| Compound | Symmetry | Theory | Electric field gradient V_zz at Sc [×10²¹ V/m²] | EFG asymmetry parameter η at the Sc site | Magnitude of the Sc quadrupole coupling constant [MHz] | Highest-frequency Sc NQR line [MHz] | Electric field gradient V_zz at Mn [×10²¹ V/m²] | EFG asymmetry parameter η at the Mn site |
|---|---|---|---|---|---|---|---|---|
| Sc2MnZn6 | P-3m1 | DFT (r2SCAN) | 2.03 | 0.00 | 10.8 | 2.31 | 0.56 | 0.00 |